DFT results

WC predicts that CaMgAu2Al [I-4m2] has a computed band gap of 0.00 eV.

r²SCAN+rVV10 with HSE06 band edges gives F-43m GaP(110) on I4/m Ga2Te5(101) a valence offset (film less substrate) of -0.16 eV and a conduction offset (film less substrate) of 0.56 eV.

r²SCAN+U predicts that Ca3Ni3PdO8 [R-3m] has a shear modulus of 76.8 GPa, a Young's modulus of 195 GPa, a Poisson ratio of 0.27, a density of 5.03 g/cm³, a hydrostatic bulk modulus of 142 GPa and a universal anisotropy index of 0.03.

DFT-r2SCAN gives Ba2AgAl7 [P-4m2] (remark: metallic, and in good metals electrons carry most of the heat) a bulk over shear modulus of 1.72, a longitudinal sound speed of 4.93 km/s, a transverse sound speed of 2.82 km/s, a mean sound speed of 3.14 km/s, a Debye temperature of 325 K and a minimum lattice thermal conductivity of 0.71 W/(m K).